## GeSi₂Te₅ in P2₁/c
r²SCAN+rVV10 results
computed smallest direct gap: 1.02 eV